Computed values

NbRe (space group Cmmm) by r²SCAN → E_f -0.21 eV atom⁻¹
CaHfAu2 (space group P4/mmm) by r2SCAN+rVV10 → E_f -0.62 eV atom⁻¹